Calculated properties

Calculations on FeTaO4 (Cmmm) with a learned potential, harmonic, on a structure that the potential relaxed and DFT didn't yield a lowest optical phonon at Γ (negative if imaginary) by a learned potential of 83 cm⁻¹, a highest phonon at Γ without the LO shift by a learned potential of 830 cm⁻¹, a lowest phonon among the waves that double the cell (negative if imaginary) by a learned potential of 29 cm⁻¹, a most imaginary phonon (negative, or 0 if there is none) by a learned potential of 0 cm⁻¹, a top of the phonon spectrum by a learned potential of 830 cm⁻¹ and a mean phonon frequency by a learned potential of 371 cm⁻¹. Calculations on MnAu6Zn (C2/m) with PET-OMat, harmonic, on a structure that the potential relaxed and DFT didn't yield a lowest optical phonon at Γ (negative if imaginary) by a learned potential of 26 cm⁻¹, a highest phonon at Γ without the LO shift by a learned potential of 161 cm⁻¹, a lowest phonon among the waves that double the cell (negative if imaginary) by a learned potential of 13 cm⁻¹, a most imaginary phonon (negative, or 0 if there is none) by a learned potential of 0 cm⁻¹, a top of the phonon spectrum by a learned potential of 169 cm⁻¹ and a mean phonon frequency by a learned potential of 92 cm⁻¹. Calculations on orthorhombic NO7TiV (#59) with PET-MAD, harmonic, on a structure that the potential relaxed and DFT didn't yield a lowest optical phonon at Γ (negative if imaginary) by a learned potential of 47 cm⁻¹, a highest phonon at Γ without the LO shift by a learned potential of 1564 cm⁻¹, a lowest phonon among the waves that double the cell (negative if imaginary) by a learned potential of 19 cm⁻¹ and a top of the phonon spectrum by a learned potential of 1611 cm⁻¹.